SrGa$_{2}$SnO$_{6}$ [R$\bar{3}$], at a temperature of 300 K | DFT (r2SCAN) | intragrain lattice thermal conductivity along a for a grain size of 100 nm: 5.1 W/mK | phonon thermal conductivity in the b direction inside one 100 nm grain: 5.1 W/mK | lattice thermal conductivity along the c axis within a single 100 nm grain: 2.3 W/mK
HfTaGa [P4/nmm] | DFT (r2SCAN) | density of states within about 0.2 eV of the Fermi energy: 0.692 states/eV per atom | Drude plasma energy ħω_p averaged over directions: 4.786 eV | basal-plane Drude plasma energy ħω_p: 5.391 eV | unscreened plasma frequency along c: 3.253 eV | ρ$_{0λ}$ averaged over transport directions: 10.98 10⁻¹⁶ Ω m² | basal-plane resistivity scaling figure of merit (ρ$_{0λ}$): 8.801 10⁻¹⁶ Ω m²
PdAu$_{3}$N [Pm$\bar{3}$m] | hybrid DFT (HSE06) | compression modulus: 150 GPa
Mg$_{4}$ZnO$_{5}$ [C2/m] | DD-RSH-CAM with spin-orbit coupling | computed energy band gap: 7.34 eV
C$_{3}$H$_{6}$MoN$_{2}$O$_{6}$ [P2$_{1}$/m], pressure: 4.5 GPa | AK13 (remark: doubtful) | directionally averaged hole effective mass (harmonic mean): 4.501 m0
ScAlO$_{3}$ perovskite, Sc 2p core level, reference: scandium, in space group 194 | DFT (r2SCAN) | BE relative to the VBM: 398.78 eV | binding energy shift ΔE$_{B}$: 0.48 eV | initial-state core-level shift: -2.06 eV | final-state relaxation component of ΔBE: 2.54 eV
MnB$_{4}$ [Pnnm] | DFT (r2SCAN) | bare conduction-electron plasma energy E$_{p}$: 2.48 eV | smallest principal Drude plasma energy ħω_p: 1.48 eV | solar absorptance α$_{s}$ (opaque): 57 % | visible light transmittance of a 10 nm film: 27 % | spectral width of the hyperbolic regime: 0.02 eV | mean ε2 over 800–2500 nm (interband only, no Drude term): 13
MnCu$_{5}$Au$_{2}$ [I4/mmm] | DFT (r2SCAN) | minimum Cu–Cu interatomic distance: 2.54 angstrom | closest Mn–Cu contact distance: 2.54 angstrom | closest Cu–Au contact distance: 2.66 angstrom
Ba3Nb2O8 [R-3], (10-11) surface | DFT (r2SCAN) | surface formation energy: 0.61 J m-2
zinc-blende ZnTe, Hf$_{\mathrm{Zn}}$ center | r2SCAN+rVV10 with HSE06 band edges | transition level ε(+2/+1) measured from the VBM: 0.98 eV | transition level ε(+2/+1) measured down from the CBM: 1.34 eV | transition level ε(+1/0) measured from the VBM: 1.57 eV | transition level ε(+1/0) measured down from the CBM: 0.75 eV | transition level ε(0/-1) measured from the VBM: 2.07 eV | transition level ε(0/-1) measured down from the CBM: 0.25 eV
RbZn$_{2}$(BO$_{3}$)Cl$_{2}$ [R32] | DFT (r2SCAN) | electron–LO-phonon coupling constant α$_{e}$: 3.12 | electron polaron stabilization energy: 114 meV | electron polaron effective mass: 0.96 m0 | Fröhlich electron-phonon coupling parameter for holes: 7.81 | effective longitudinal optical phonon frequency: 35 meV
Fe$_{2}$Ir [Cmcm] | DFT (r2SCAN) | density ρ: 12.90 g/cm³ | formation energy with respect to competing phases: 20 meV per atom | cohesive energy E$_{c}$: 5.64 eV per atom | density of states at the Fermi level: 0.41 per eV per atom
InAlSn [F$\bar{4}$3m] | DFT (r2SCAN) | interband contribution to ε$_{2}$ at 0.5 eV: 384 | interband contribution to ε$_{2}$ at 0.75 eV: 123 | interband contribution to ε$_{2}$ at 1 eV: 58 | interband contribution to ε$_{2}$ at 1.25 eV: 34 | interband contribution to ε$_{2}$ at 1.5 eV: 28 | interband contribution to ε$_{2}$ at 2 eV: 11
Cs2Rb2CdP2 [R-3m] | r2SCAN+rVV10 | K/G: 2.55 | longitudinal wave velocity: 2.65 km s⁻¹ | sound velocity v$_{T}$ (shear mode): 1.35 km s⁻¹ | average sound velocity: 1.51 km s⁻¹ | Debye temperature θ$_{D}$: 129 K | κ$_{min}$: 0.25 W/mK
NaHf$_{3}$TaC$_{3}$Se$_{2}$ (0001) [R3m] | the study of adsorption in HSE06+D4 (starting from r2SCAN's structures) (remark: on one of two sides that nearly tie) | adsorption energy ΔE_O calculated with HSE06+D4: 1.85 eV
LiH$_{2}$SeI [Pmma] | r2SCAN+rVV10 | electron effective mass m*: 0.45 m0